Simulation summary

compound & symmetry & system & functional & enthalpy of dissolution per Cu atom [eV] & Cu dissolution enthalpy under solute-saturated conditions [eV] & lattice volume change per dissolved copper atom [Å³] & excess of the dissolution enthalpy at saturation over its element-referenced value [eV] \\
\hline
Ta2W7 & P-1 & dilute Cu solute & r2SCAN & 1.86 & 1.86 & -4.2 & 0.00 \\
orthorhombic C2 Hf1 Ta2 & Fddd, No. 70 & single copper impurity atom & r2SCAN & 2.38 & 2.39 & -3.5 & 0.00 \\
monoclinic C5 Hf2 W1 Zr2 & C2/m, No. 12 & single copper impurity atom & r2SCAN & 2.04 & 2.04 & 8.8 & 0.00 \\
tetragonal Ga1 N4 Ti8 & I4/m, No. 87 & single copper impurity atom & r2SCAN & -0.03 & -0.01 & -1.4 & 0.02 \\